Computed values

According to r2SCAN, ordered Hf0.5Ti0.5In in P4/mmm has a reflectance (λ = 450 nm) of 45 %, a reflectance (λ = 550 nm) of 48 %, a reflectance (λ = 633 nm) of 51 % and a reflectance (λ = 650 nm) of 52 %.
According to HSE06 + spin-orbit coupling, BeZnSi2P4 in I-4 has an electrical conductivity per relaxation time σ/τ of the undoped material at 900 K of 7e-05 ×10¹⁸ per Ω m s.
At the r2SCAN level, PdAg2Ga8 in C2/m shows an unscreened plasma energy of the conduction electrons of 5.94 eV, a lowest unscreened intraband plasma energy over electric-field directions of 4.98 eV, a lowest bulk plasmon energy of 13.68 eV, a quasi-static Q_LSPR (−ε_1/ε_2) at 633 nm of 0.71, a solar absorptance of an opaque sample of 24 % and a light transmittance τ_v of a 10 nm layer of 12 %.
According to r2SCAN, LiSrYS3 in C2/m has a Sr quadrupolar coupling magnitude of 24.2 MHz, a maximum strontium nuclear quadrupole resonance (NQR) frequency of 4.03 MHz, a V_zz at the Y nucleus of -1.01 ×10²¹ V/m² and an asymmetry parameter of the electric field gradient at Y of 0.28.
At the r2SCAN+rVV10 level, SnF4 in Cmmm shows a second-order elastic constant C44 of 36.2 GPa, a second-order elastic constant C55 of 30.1 GPa and a second-order elastic constant C66 of 14.9 GPa.
At the r2SCAN level, Rb2Zn3S4 in Ibam shows an electron polaron coupling constant α of 1.55, an electron polaron binding energy of 43 meV, a polaron effective mass m*_p (electron) of 0.36 m_e and an effective LO phonon energy ħω_LO of 27 meV.
At the HISS level, LuIn3C3 in P63/mmc shows a computed minimum direct band gap of 1.525 eV.
According to r2SCAN+rVV10 with HSE06 band edges, a nitrogen-for-selenium substitution in BaSe3 in P-421m (multiplicity 2, Wyckoff letter c, fractional position 0, 0.5, 0.17) has a trap level E_t − E_v (0/+) of 0.30 eV, a donor ionization energy (0/+) of 1.61 eV, an acceptor ionization energy (-/0) of 1.13 eV and a trap depth E_c − E_t (-/0) of 0.78 eV.
According to SOGGA, a neutral phosphorus vacancy defect (next to 1 Ga and 3 In) in In5GaP6 in C222 (24-atom supercell, referenced to the pure elements) (remark: doubtful: it includes the strain energy of another functional's geometry) has a defect formation enthalpy ΔH_f of 2.51 eV.
According to r2SCAN, ZnLuNO in Pmma has a lowest optical-branch frequency at the BZ center (negative for an imaginary mode) of -86.16 cm-1, a mean high-frequency relative permittivity of 5.330 and an orientationally averaged refractive index in the long-wavelength limit of 2.309.
According to HSE06, BaEuI2F2 in P4mm has a computed direct band gap of 3.39 eV and a computed band gap including spin-orbit coupling of 3.08 eV.
According to r2SCAN, Mg2TaPd3Sb3 in Cc has a formation energy relative to the convex hull of 0.0 meV/atom, a cohesive energy of the solid of 4.04 eV atom⁻¹, a volumetric mass density of 8.21 g/cm3 and an energy of formation including the spin-orbit interaction of -0.560 eV atom⁻¹.
According to r2SCAN + spin-orbit coupling, PdIn6Ga2O8 in Fm-3m (remark: The undoped crystal's own electrons and holes change the coefficient by 10 μV/K or more up to 10¹⁸ per cm³ at 900 K, and the second set's often at heavier doping and lower temperature too. Those values hang on the gap, and on giving electrons and holes the same relaxation time. r2SCAN usually makes a gap too narrow. HSE06 gives these bands a gap of 1.86 eV; The holes are so heavy that they may hop rather than move in bands, which the calculation assumes) has an intrinsic thermopower at 900 K with a scattering rate proportional to the density of states of -590 μV/K.
At the r2SCAN, with independent particles level, RuAl3 in Pm-3m shows an Im(ñ) of the film at 193 nm of 2.57, a refractive index n of the film at 193 nm of 2.16 and a thickness for OD 3 at 193 nm of 40 nm.
According to HSE06, BaSbI in Cmcm has a computed band gap including spin-orbit coupling of 0.00 eV.
According to r2SCAN+rVV10, CsTmMgS3 in Cmcm (remark: 4f levels left out) has a computed band gap of 3.34 eV.